Computed values

| crystal | space group | method | remark | result |
|---|---|---|---|---|
| V₂MoTe₆ | #12 | PBEsol+DMFT | - | Sommerfeld coefficient γ 6.723 mJ/(mol K²) |
| amorphous Ti36Ge31Hf26La7 oxide | - | r2SCAN+rVV10 | a learned potential made the glass | vibrational contribution to the entropy at room temperature 2.27 k_B per atom; zero-point energy 73.3 meV atom⁻¹ |
| LaCoNi | #74 | PBEsol+DMFT | - | Sommerfeld coefficient γ 11.052 mJ/(mol K²) |
| Sc₂RuCo | #123 | PBEsol | - | lowest optical phonon frequency at Γ (imaginary shown as negative) 146.6 cm^-1; mean linear expansion coefficient α at room temperature 9.348 ×10⁻⁶ K⁻¹; CTE perpendicular to c at room temperature 9.636 ×10⁻⁶ K⁻¹; c-axis coefficient of thermal expansion (CTE) at room temperature 8.772 ×10⁻⁶ K⁻¹; Grüneisen coefficient at a temperature of 300 K 1.568; constant-pressure heat capacity (Cp) at room temperature 95.68 J/(mol K) |